First-principles data

Task: estimate the r²SCAN+U result for Fe6OF11 [Amm2].
Answer: effective electron mass in the a direction 16 mₑ

Q: What does r²SCAN+U give for LiMnInF$_{6}$ [P4$_{2}$nm, tetragonal]?
A: The effective mass of conduction electrons within the a–b plane is 0.59 mₑ and the effective mass of electrons along the crystallographic c axis is 0.56 mₑ.

Task: estimate the DFT-r2SCAN result for Ca2GdSbO6 [Pc].
Answer: electron mass in a direction 4° away from the perpendicular to the b–c plane 1.3 mₑ, effective electron mass in the b direction 1.4 mₑ and m$_{e}$* at 4° from c 1.4 mₑ

Q: What does r²SCAN+U give for GaMoF$_{6}$ [R-3, rhombohedral]?
A: The effective mass of conduction electrons within the a–b plane is 1.8 mₑ and the effective mass of electrons along the crystallographic c axis is 1.1 mₑ.

Q: What does r²SCAN+rVV10 give for RbBiZn2Br8 [R-3]?
A: The effective mass of conduction electrons within the a–b plane is 0.62 mₑ and the effective mass of electrons along the crystallographic c axis is 6.0 mₑ.

Q: What does DFT-r2SCAN give for NaRaCuF$_{6}$ [P312, trigonal]?
A: The effective mass of conduction electrons within the a–b plane is 33 mₑ.

Task: estimate the DFT-r2SCAN result for Na$_{5}$EuTaP$_{4}$ [Cc, monoclinic].
Answer: m$_{e}$* at 9° from [101] 0.46 mₑ, effective electron mass in the b direction 1.3 mₑ and m$_{e}$* at 5° from [10−1] 1.6 mₑ

Task: estimate the DFT-r2SCAN result for Rb$_{2}$Nb(IO$_{3}$)$_{6}$ [R-3, rhombohedral].
Answer: effective mass of conduction electrons within the a–b plane 2.3 mₑ and effective mass of electrons along the crystallographic c axis 4.4 mₑ

Q: What does DFT-r2SCAN give for PrMoO$_{4}$Cl [P2$_{1}$/c, monoclinic]?
A: The effective mass of electrons along the crystallographic c axis is 1.9 mₑ and the effective electron mass in the b direction is 3.5 mₑ.

Task: estimate the DFT-r2SCAN result for Na$_{3}$Tl(NO$_{3}$)$_{4}$ [R32, rhombohedral].
Answer: effective mass of conduction electrons within the a–b plane 4.9 mₑ and effective mass of electrons along the crystallographic c axis 13 mₑ

Q: What does DFT-r2SCAN give for BaSrCl$_{2}$F$_{2}$ [P4mm, tetragonal]?
A: The effective mass of conduction electrons within the a–b plane is 0.47 mₑ and the effective mass of electrons along the crystallographic c axis is 1.2 mₑ.

Q: What does DFT-r2SCAN give for KYbO$_{2}$ [P6$_{3}$/mmc, hexagonal]?
A: The effective mass of conduction electrons within the a–b plane is 11 mₑ and the effective mass of electrons along the crystallographic c axis is 47 mₑ.

Task: estimate the DFT-r2SCAN result for CsSbO(OH)$_{4}$ [P-1, triclinic].
Answer: m$_{e}$* at 18° from [01−1] 0.45 mₑ, m$_{e}$* at 15° from [1−1−1] 0.51 mₑ and m$_{e}$* at 22° from [110] 0.56 mₑ

Task: estimate the r²SCAN+rVV10 result for CsNb$_{4}$Br$_{11}$ [Pmma, orthorhombic].
Answer: effective electron mass in the b direction 1.7 mₑ, effective mass of electrons along the crystallographic c axis 2.1 mₑ and effective electron mass in the a direction 10 mₑ

Task: estimate the r²SCAN+rVV10 result for SnSb$_{6}$Te$_{10}$ [R-3m, rhombohedral].
Answer: effective mass of conduction electrons within the a–b plane 0.27 mₑ and effective mass of electrons along the crystallographic c axis 0.99 mₑ

Q: What does DFT-r2SCAN give for NdMoO$_{4}$Cl [Pbam, orthorhombic]?
A: The effective mass of electrons along the crystallographic c axis is 1.6 mₑ and the effective electron mass in the a direction is 1.7 mₑ.

Task: estimate the r²SCAN+rVV10 result for tetragonal AuCsBr₂Cl [I4/mmm].
Answer: effective mass of conduction electrons within the a–b plane 0.11 mₑ

Q: What does r²SCAN+U give for Na2Ni3(PO4)2(OH)2 [C2/m]?
A: The effective electron mass in the b direction is 27 mₑ.

Task: estimate the r²SCAN+rVV10 result for Rb$_{3}$PrNd$_{2}$S$_{6}$ [C2/m, monoclinic].
Answer: effective electron mass in the a direction 0.51 mₑ, effective electron mass in the b direction 0.51 mₑ and electron effective mass perpendicular to the ab plane 0.71 mₑ

Task: estimate the DFT-r2SCAN result for Ag$_{5}$BiS$_{4}$ [Immm, orthorhombic].
Answer: effective electron mass in the a direction 0.16 mₑ, effective electron mass in the b direction 0.38 mₑ and effective mass of electrons along the crystallographic c axis 16 mₑ

Q: What does r²SCAN+rVV10 give for C$_{4}$H$_{7}$N$_{9}$ [P2$_{1}$/c, monoclinic]?
A: The electron effective mass m$_{e}$* at 6° from a is 5.3 mₑ, the effective electron mass in the b direction is 7.4 mₑ and the conduction-band effective mass at 6° from the normal to the (001) plane is 10 mₑ.

Q: What does r²SCAN+rVV10 give for BaCa$_{3}$S$_{4}$ [P6$_{3}$/mmc, hexagonal]?
A: The effective mass of conduction electrons within the a–b plane is 0.62 mₑ and the effective mass of electrons along the crystallographic c axis is 0.50 mₑ.

Task: estimate the DFT-r2SCAN result for CaYO(BO$_{3}$) [Pnma, orthorhombic].
Answer: effective electron mass in the b direction 0.42 mₑ, effective mass of electrons along the crystallographic c axis 0.75 mₑ and effective electron mass in the a direction 0.87 mₑ

Q: What does r²SCAN+rVV10 give for Cs$_{2}$SrUSe$_{4}$ [P2/m, monoclinic]?
A: The effective electron mass in the b direction is 2.8 mₑ and the effective mass of electrons along the crystallographic c axis is 13 mₑ.

Q: What does r²SCAN+U give for Ni5Cr(PO4)6 [R3]?
A: The effective mass of conduction electrons within the a–b plane is 10 mₑ.

Task: estimate the r²SCAN+rVV10 result for Na$_{2}$LiTaS$_{4}$ [P-42m, tetragonal].
Answer: effective mass of conduction electrons within the a–b plane 2.8 mₑ and effective mass of electrons along the crystallographic c axis 1.4 mₑ

Q: What does r²SCAN+rVV10 give for Na$_{3}$Y$_{3}$NpTe$_{8}$ [R-3m, rhombohedral]?
A: The effective mass of conduction electrons within the a–b plane is 2.5 mₑ.

Q: What does DFT-r2SCAN give for PbCdGeO5 [C2/c]?
A: The m$_{e}$* at 4° from c is 0.26 mₑ and the electron effective mass perpendicular to that direction is 0.24 mₑ.

Q: What does r²SCAN+rVV10 give for C2H5ClN6PbS [P21/c]?
A: The effective electron mass in the b direction is 2.6 mₑ, the conduction-band effective mass at 2° from the normal to the (001) plane is 3.0 mₑ and the electron effective mass m$_{e}$* at 2° from a is 7.1 mₑ.

Task: estimate the DFT-r2SCAN result for Cs$_{3}$Sc(AsO$_{4}$)$_{2}$ [P-3m1, trigonal].
Answer: effective mass of conduction electrons within the a–b plane 0.56 mₑ and effective mass of electrons along the crystallographic c axis 1.4 mₑ

Task: estimate the r²SCAN+rVV10 result for C$_{16}$H$_{8}$Br$_{2}$N$_{2}$ [Cc, monoclinic].
Answer: m$_{e}$* at 9° from [10−1] 13 mₑ and effective electron mass in the b direction 18 mₑ

Task: estimate the r²SCAN+U+rVV10 result for KFe$_{2}$I$_{8}$ [C2/m, monoclinic].
Answer: m$_{e}$* at 23° from [101] 2.6 mₑ and m$_{e}$* at 12° from [10−1] 49 mₑ